DFT (LDA) gives Si3GeSn2 (Imm2) (remark: doubtful: it includes the strain energy of another functional's geometry) a formation energy of 0.13 eV/atom.
r2SCAN+rVV10 predicts that PbAs2O6 (P-31m) has a formation energy of -1.45 eV/atom.
DFT-r2SCAN predicts that θ-TaN (P-6m2) has a formation energy of -1.33 eV/atom. As measured, TaN (hexagonal) has a formation enthalpy of -251 kJ/mol, or -1.3 eV/atom (298 K).
PBE+D3 predicts that CaH2 (Fm-3m) has a formation energy of -0.48 eV/atom. When CaH2 (Pnma) is measured, the formation enthalpy is -186.3 kJ/mol (298 K).
DFT-PBEsol gives KYTe2 (R-3m) a formation energy of -1.40 eV/atom.
r2SCAN+rVV10 predicts that CsSbCl6 (R-3) has a formation energy of -1.38 eV/atom.
DFT-r2SCAN gives KZr2Te3 (P-6m2) a formation energy of -1.09 eV/atom.
DFT-r2SCAN gives ordered Ge0.5Si0.5H (P213) a formation energy of 0.09 eV/atom.
DFT-r2SCAN gives NaLaTiReO6 (P21) a formation energy of -2.77 eV/atom.
DFT-r2SCAN predicts that Rb4Cu5O10 (C2/m) has a formation energy of -1.01 eV/atom.
DFT-r2SCAN gives LiU(BO3)2 (R-3) a formation energy of -2.85 eV/atom.
vdW-DF3-opt2 predicts that CuI (P63/mmc) has a formation energy of -0.11 eV/atom. Experiment gives CuI (F-43m) a formation enthalpy of -68.2 kJ/mol (298 K).